Calculated properties

- ZnHfTa2O8 (P2): DFT (PBE) conventional cell volume 143.1 Å³, number of formula units Z 1
- Tl2MnSiS4 (I-42m): HISS conventional cell volume 385.7 Å³, number of formula units Z 2, volume per atom 24.10 Å³
- ZrMo3C2N2 (C2/m): DFT (r2SCAN) conventional cell volume (Z = 2) 174.1 Å³, volume per atom 10.88 Å³
- Eu4In2C (I4_1/amd): PBE+U conventional cell volume 844.8 Å³, number of formula units Z 4
- Ti3NbCu2 (P4mm): DFT (r2SCAN) conventional cell volume (6 atoms) 92.46 Å³, volume per atom 15.41 Å³
- PbAl2S4 (Cccm): DFT (r2SCAN) conventional cell volume (28 atoms) 655.2 Å³
- Si3C4 (C2/m): PET-OMat-S (machine-learned potential) conventional cell volume (28 atoms) 282.6 Å³, volume per atom 10.09 Å³
- K4Tc2NCl9 (P4/mmm): r²SCAN+rVV10 conventional cell volume (Z = 1) 417.0 Å³